Simulation summary

Formula	Symmetry	Case	Functional	Work function φ [eV]
Sc3SeS2(001) surface	Immm, No. 71	d_slab = 11.1 Å	MS-B86bl	2.64